monoclinic ScAlSi₂O₇ in C2 was studied in r2SCAN, where its volume of the conventional unit cell equals 229.4 Å³ and its number of formula units Z equals 2.
hexagonal TaAu₅ in P-62m was studied in HSE06, where its volume of the conventional unit cell (6 atoms) equals 103.6 Å³.
tetragonal Ni₃BiN in I4/mmm was studied in r²SCAN+rVV10, where its volume of the conventional unit cell equals 287.2 Å³, its number of atoms in the cell equals 20 and its volume per atom equals 14.36 Å³.
cubic NaAg₃ZrSe₄ in P-43m was studied in MACE-MPA-0 (machine-learned potential), where its volume of the conventional unit cell equals 257.4 Å³ and its number of atoms in the cell equals 9.